DFT results

According to DFT-r2SCAN, Al₃Au₂RhZr₃ (P6̄2m) has a mean Bader basin volume (Zr) of 14.5 Å³, a mean Bader basin volume (Rh) of 31.0 Å³, a mean Bader basin volume (Au) of 30.4 Å³ and a mean Bader basin volume (Al) of 9.2 Å³. At the r2SCAN with HSE06 band edges level, Va_O in Ba₄Nb₂O₉ (P6₃/m) (12i site at (0.11, 0.36, 0.61), under the growth conditions most favorable for the defect) (remark: further charges may be stable) shows a formation energy with Fermi level in mid gap of -1.13 eV. At the r2SCAN + spin-orbit coupling level, p-type conduction in smirnite (Bi₂O₅Te) shows a Seebeck coefficient at 900 K (doping 1e+18 per cm³) of 703 μV/K, a Seebeck coefficient at 900 K (doping 1e+19 per cm³) of 505 μV/K, a Seebeck coefficient at 900 K (doping 1e+20 per cm³) of 308 μV/K and a Seebeck coefficient at 900 K (doping 1e+21 per cm³) of 121 μV/K. At the HSE06 without dispersion (on r2SCAN+U+rVV10's structures) level, Br₂Ni₅O₁₂Te₄ (C2/c) (scheme: MBD-FI, parts: layers) shows an exfoliation energy in HSE06 without a dispersion term of 6.8 meV/Å².